Compound, Space group, Case, Functional, Remark, Result
hexagonal Cs3AgPo, P6_3/m, -, r²SCAN+rVV10, -, interband contribution to ε2 at 3 eV 3.3; interband contribution to ε2 at 5 eV 2.8
AlSb, P42/mnm, "neutral He interstitial, 32-atom cell, Al-rich", HSE06, doubtful: it includes the strain energy of another functional's geometry, defect formation energy 0.42 eV
La8Te4SeS3, R-3m, -, r²SCAN+rVV10, -, Drude plasma frequency 2.17 eV; root-mean-square Fermi velocity 3.98 ×10⁵ m/s; resistivity–mean free path product (ρλ) 43.9 ×10⁻¹⁶ Ω m²; smallest intraband plasma frequency 1.29 eV; maximum Drude plasma frequency 2.50 eV; ρ0λ along the best axis 33.8 ×10⁻¹⁶ Ω m²
tetragonal TaFe2Al5, I4/mmm, -, r²SCAN + SOC, -, orbital magnetic moment of tantalum with spins along [1 −1 0] -0.014 Bohr magnetons
tetragonal CuMg2AlSe4 (001) surface, I-42m, "a half layer of Mg termination above 2 Se, from the bulk band edges", r²SCAN, -, surface IP 6.48 eV
tetragonal Zr2Zn2Ga, P4/mbm, -, r²SCAN, -, interband contribution to ε2 at 3 eV 13; interband contribution to ε2 at 5 eV 12
orthorhombic NbRh2Pd2, Cmcm, -, r²SCAN, -, CIELAB lightness 84; CIELAB a* 0.00; CIE b* -2; C* value in CIELAB color space 2
Ni5RuPt4, P4/mmm, -, r²SCAN, -, N(EF) 0.95 per eV per atom
La2BiO2, I4/mmm, dilute Cu solute, r²SCAN, it replaces Bi, enthalpy of solution at saturation 0.65 eV; solute misfit volume -4.1 Å³ per solute atom
monoclinic K3CePu2Se6, C2/m, -, r²SCAN+rVV10, -, density of states effective mass for electrons 10 m0; NC (300 K) 8e+20 per cm³; energy of the next same-spin conduction band above the lowest conduction band 0.02 eV; energy of the opposite-spin conduction band minimum above the CBM 1.00 eV; hole DOS effective mass 18 m0; Nv at 300 K 1.9e+21 per cm³
monoclinic Ba4Pd2Zn, Cm, -, r²SCAN, -, Drude plasma frequency 1.92 eV; root-mean-square Fermi velocity 3.00 ×10⁵ m/s; resistivity–mean free path product (ρλ) 41.9 ×10⁻¹⁶ Ω m²; smallest intraband plasma frequency 1.72 eV; maximum Drude plasma frequency 2.15 eV; ρ0λ along the best axis 33.5 ×10⁻¹⁶ Ω m²
Sr2CaTe3, P-3m1, -, r²SCAN+rVV10, -, average QTAIM atomic volume of Sr 20.4 Å^3; average QTAIM atomic volume of Ca 15.1 Å^3; average QTAIM atomic volume of Te 51.9 Å^3
příbramite (CuSbSe2), Pnma, at 300 K, r²SCAN+rVV10, -, median group velocity vg of the heat carriers in the direction of maximum thermal conductivity 1.4 km s⁻¹; τ_median of heat carriers along the axis of largest κ 18 ps
AlPSe, C2/m, -, r²SCAN+rVV10, -, second-order elastic constant C46 -7.0 GPa
monoclinic Rb2Sc2NpS6, C2/m, -, r²SCAN+rVV10, -, EFG Vzz (Rb) -6.70 ×10²¹ V/m²; η of the EFG at Rb 0.01; Rb quadrupolar coupling magnitude 21.6 MHz; highest nuclear quadrupole resonance frequency of rubidium 10.8 MHz; EFG Vzz (Sc) 0.48 ×10²¹ V/m²; η of the EFG at Sc 0.21
monoclinic TlGdSiSe4, P2_1, -, r²SCAN+rVV10, -, spacing between the uppermost valence band and the next one of like spin 0.03 eV
tetragonal FeRu4Zn2Ge, P4/mmm, -, r²SCAN, -, NN Ru–Ge separation 2.57 angstrom; NN Ru–Zn separation 2.57 angstrom; NN Fe–Ru separation 2.58 angstrom
tetragonal MgAlGaSnAs4, I-4, -, optB86b-vdW, -, harmonic mean of the directional hole effective masses 0.130 m0; energy relative to the composition-weighted average of MgGa2SnAs4 and MgAl2SnAs4 in their I-42m forms 1.382 meV atom⁻¹
Ba2GeP2, P21/c, -, r²SCAN+rVV10 and r²SCAN, -, frequency of the most intense IR-active phonon 368 1/cm; intensity of the strongest IR band 479 km/mol; total infrared intensity 2074 km/mol; frequency of the highest polar LO mode 392 1/cm
Zr5Ga2Sn, I4/mcm, -, r²SCAN, -, Fermi-level DOS projected onto Zr 4d orbitals (per eV per Zr atom) 0.92; Fermi-level DOS projected onto Ga 4s orbitals (per eV per Ga atom) 0.018; Fermi-level DOS projected onto Ga 4p orbitals (per eV per Ga atom) 0.20; Fermi-level DOS projected onto Sn 5s orbitals (per eV per Sn atom) 0.010; Fermi-level DOS projected onto Sn 5p orbitals (per eV per Sn atom) 0.070
monoclinic BaIn2P2, P2_1/m, CB electrons, HSE06 + SOC, -, "S (600 K, doping 1e+18 cm⁻³) -482 μV K⁻¹; S (600 K, doping 1e+19 cm⁻³) -287 μV K⁻¹; S (600 K, doping 1e+20 cm⁻³) -117 μV K⁻¹"
cubic V2SiO4, Fd-3m, -, r²SCAN+U, -, mean V on-site force constant 247 N/m; mean Si on-site force constant 660 N/m; mean O on-site force constant 287 N/m
Rb4Hg3Cl10, I4/mmm, -, r²SCAN+rVV10, -, theoretical Eg (direct) 1.90 eV; theoretical E_gap with SO coupling 0.36 eV
Y5Au2, C2/c, -, r²SCAN, -, magnetic moment per atom 0.00 Bohr magnetons per atom